Compound  Symmetry  System  Theory  Remark  Result
CSe  Pnma, orthorhombic  at 1.5 GPa  r2SCAN+D3(BJ)  doubtful  lattice parameter c 3.862 Å
TlSe-type InGaTe2  I4/mcm  -1% biaxial strain in the (100) plane  r2SCAN  -  lattice parameter c 6.717 Å; ρ 5.978 g/cc; ⟨dNN⟩ 2.825 Å; shortest Te–neighbor distance in the first coordination shell 2.648 Å; first-shell Te bond distance (max.) 2.648 Å; strain perpendicular to the (100) plane 0.831 %
Pt5SSe8Te  P3m1  -  r2SCAN+D3(BJ)  doubtful  lattice parameter c 26.00 Å
PbTi2SnO6  Amm2  +1.2% biaxial strain in the (001) plane  r2SCAN  doubtful: two programs disagree under PBEsol  lattice parameter c 8.992 Å
ordered Al0.5Ga0.5PO4  Cm, monoclinic  -  r2SCAN  doubtful: two programs disagree under PBEsol  lattice parameter c 7.419 Å
PbSi4Ge4C  P1  -  PBEsol  -  lattice parameter c 10.27 Å; ρ 5.122 g/cc; ⟨dNN⟩ 2.243 Å; nearest-neighbor distance averaged over Pb atoms 2.343 Å